Calculated properties

With BEEF-vdW, we obtain for GaGe2NiSr in I4mm, #107 an E_form of -0.4 eV per atom.

With DFT (r2SCAN), we obtain for Mg6Au2Al in Immm an E_form of -0.3 eV per atom.

Calculations on Ba2NaO in Cmme, #67 with DFT-PBEsol yield an E_form of -1.3 eV per atom.

With DFT (r2SCAN), we obtain for B4LaO12Tl3 in R32, #155 an E_form of -2.1 eV per atom.

Calculations on LaSbSrTe in R3m, #160 with r²SCAN+rVV10 yield an E_form of -1.7 eV per atom.

Calculations on ullmannite-type BiIrS with DFT (r2SCAN) yield an E_form of -0.3 eV per atom.

Calculations on AlNaO4Si in I-4, #82 with vdW-DF-cx yield an E_form of -2.8 eV per atom. When AlNaO4Si (phase not stated) is measured, the formation enthalpy is -2092.8 kJ/mol (298 K).

Calculations on C6H2B2Cl2O4 in P-1, #2 with BEEF-vdW (remark: doubtful: it includes the strain energy of another functional's geometry) yield an E_form of -0.8 eV per atom.

With r²SCAN+U, we obtain for Ce4MoO10 in R-3m, #166 an E_form of -3.4 eV per atom.

With SevenNet-l3i5 (machine-learned potential), we obtain for CdMg2Te4Zn in Pm, #6 an E_form of -0.7 eV per atom.

Calculations on Hf4Ni2S in C2/m, #12 with DFT (r2SCAN) yield an E_form of -0.7 eV per atom.

With hybrid DFT (HSE06), we obtain for Ti3Mo3Al2 in R32 (remark: doubtful: it includes the strain energy of another functional's geometry) an E_form of -0.3 eV per atom.

With DFT-PBEsol, we obtain for AlGa3PSb3 in Amm2, #38 an E_form of -0.1 eV per atom.

Calculations on Ag4Sr2Zn5 in Fmmm, #69 with DFT (r2SCAN) yield an E_form of -0.2 eV per atom.

Calculations on BaCu2Se2 in I4/mmm, #139 with DFT (r2SCAN) yield an E_form of -1.0 eV per atom.

With DFT (r2SCAN), we obtain for Au4Ba8Pt in R-3m, #166 an E_form of -0.7 eV per atom.

With hybrid DFT (HSE06), we obtain for Ga2Hg5Se8 in I-4m2, #119 an E_form of -0.4 eV per atom.

With r²SCAN+rVV10, we obtain for GeLa2Se in C2/c, #15 an E_form of -1.7 eV per atom.

With DFT-PBEsol, we obtain for BiInO2 in P63/mmc an E_form of -1.3 eV per atom.

Calculations on F2N2Zn in C2/m, #12 with DFT (LDA) yield an E_form of -1.5 eV per atom.

With DFT (r2SCAN), we obtain for Pt5Ge in P-1 an E_form of -0.1 eV per atom.

Calculations on HfN4Ti2V in P3m1, #156 with MACE-MPA-0 (machine-learned potential) yield an E_form of -1.5 eV per atom.

Calculations on HfPd8 in I4/mmm, #139 with DFT (r2SCAN) yield an E_form of -0.5 eV per atom.

With DFT (r2SCAN), we obtain for AgGaMg2 in P4/mmm, #123 an E_form of -0.2 eV per atom.

Calculations on Rb3Ca2NpS6 in C2/m with r²SCAN+rVV10 yield an E_form of -1.9 eV per atom.

With r²SCAN+rVV10, we obtain for ordered AcAs0.2P0.8 in P6_3/mmc, #194 an E_form of -1.7 eV per atom.

Calculations on CaCuP in P6_3/mmc, #194 with DFT (r2SCAN) yield an E_form of -1.0 eV per atom.

With DFT-PBEsol, we obtain for AsHf2Mg2Sb in Cmcm, #63 an E_form of -0.5 eV per atom.

With WC, we obtain for VAg8 in I4/mmm (remark: doubtful: it includes the strain energy of another functional's geometry) an E_form of 0.2 eV per atom.

With PET-OMat-S (machine-learned potential), we obtain for AgMg6Rh in I4/mmm, #139 an E_form of -0.2 eV per atom.

Calculations on O4SiTi in P-42_1m, #113 with TM (remark: doubtful: it includes the strain energy of another functional's geometry) yield an E_form of -2.9 eV per atom.

With DFT-PBEsol, we obtain for AlIn2MnSr in P4/mmm, #123 (remark: not the ground state; doubtful) an E_form of -0.1 eV per atom.